At the r2SCAN+rVV10 level, gamma-indium(II) selenide (T/K = 600) shows a median free path (heat carriers) of 34 nm, a median speed (heat carriers) of 1.6 km/s and a median lifetime (heat carriers) of 19 ps. At the r2SCAN+U level, CoPuO4(OH)2 (P-1) shows a mean electron effective mass of 3.80 m_e. At the r²SCAN level, In2AlPAs2 (Imm2) shows a formation energy of -0.47 eV/atom. At the HSE06+D3 level, CuMgAuSiTe4 (I-4) shows a net magnetic moment of 0.00 μB/atom. According to r2SCAN+rVV10, a film of hexagonal Sc5Ge3(10-10) on fcc Al(100) has a work of separation of 2.47 J/m², a shortest distance across of 2.56 Å and a contact potential of -1.13 eV. According to r²SCAN, SrLaON (R3m) has a field gradient Vzz (Sr) of -1.48 ×10²¹ V/m², a field gradient's asymmetry (Sr) of 0.00, a quadrupole coupling size (Sr) of 10.9 MHz, a highest NQR line (Sr) of 1.82 MHz, a field gradient Vzz (La) of 8.23 ×10²¹ V/m² and a field gradient's asymmetry (La) of 0.00. At the r2SCAN+DMFT at 600 K with a fixed double counting, paramagnetic level, Nd3Ni2Al5 (Immm) (double counting: fixed, bands: r2scan, kelvin: 600) (remark: 4f levels left out; 4f moments left out) shows a paramagnet's gap by DMFT of 0.0 eV, a mass enhancement by DMFT of 1.04, an electronic heat capacity coefficient γ by DMFT, per formula unit of 17.5 mJ/(mol K²), a paramagnet's largest lasting local moment along one axis by DMFT of 0.03 μB and a largest instantaneous local moment along one axis by DMFT of 0.97 μB. At the r²SCAN level, Pb2Sb2O4BrCl (Amm2) (uniaxial strain ε = -0.8% along [001]) shows a lowest optical phonon at the zone centre (negative if imaginary) of 56.72 cm⁻¹, a mean electronic relative permittivity of 5.398 and a long-wavelength refractive index (mean over directions) of 2.323. At the r2SCAN+rVV10 level, a film of hexagonal Mg(0001) on chalcopyrite CuAlTe2(110) shows a shortest distance across of 2.60 Å and an interface dipole of -0.50 eV. According to r2SCAN+rVV10, a film of cubic PbS(100) on tetragonal SrHCl(001) has a work of separation of 0.428 J/m², a shortest distance across of 2.94 Å and an interface dipole of -0.448 eV. At the r²SCAN level, Sc5Mg4Ag (P4/mmm) shows a resistivity times mean free path along worst axis of 17.4 ×10⁻¹⁶ Ω m² and a spin polarisation of current of -6 %. At the r²SCAN level, LiGaSiO4 (Pna21) shows a strongest infrared line of 908 cm-1, a strongest infrared line's intensity of 522 km/mol, a total infrared intensity of 4124 km/mol and a highest polar longitudinal frequency of 1062 cm-1. According to r²SCAN, Ti2PtCuGa2 (P-6m2) has a mean Bader basin volume (Ti) of 10.7 Å³, a mean Bader basin volume (Pt) of 22.5 Å³, a mean Bader basin volume (Cu) of 15.8 Å³ and a mean Bader basin volume (Ga) of 15.1 Å³. At the r²SCAN level, Li6Hf2ZrN6 (P-31m) shows an energy above hull of 1 meV/atom, a cohesive energy of 5.12 eV/atom, a density of 6.38 g/cm³ and a formation energy with spin-orbit coupling of -1.341 eV/atom. At the r²SCAN level, AgMnIO6 (P312) shows an electron mass (in the ab plane) of 0.74 m_e and an electron mass (along c) of 1.5 m_e. At the r2SCAN+rVV10 level, PdCu2Be6 (I41/amd) shows a volume of 9.2 Å³/atom.